Computed values

trigonal ScHfTiN3 in No. 156, spin-orbit: if heavy by the bands' velocities (r²SCAN, with PBEsol's spin-orbit correction) -> unscreened plasma frequency (r2SCAN, spin-orbit corrected where applicable) 5.06 eV